PET-OMAD-S (machine-learned potential) predicts that GaInBN₃ [P3m1, #156] has a unit cell volume (6 atoms) of 64.78 Å³.